orthorhombic IrCu3 (Pnma), (010) surface, slab: large; r2SCAN; H2O adsorption energy (r2SCAN): -0.46 eV